Calculated properties

Task: estimate the r²SCAN result for Br1 I5 Li1 Na2 Y1 [P1].
Answer: unit-cell volume (Z = 1) 371.1 Å³